Computed values

According to PBEsol, Sr6CN2Te (P4/mmm) has a unit cell volume of 253.2 Å³ and a number of atoms in the cell of 10.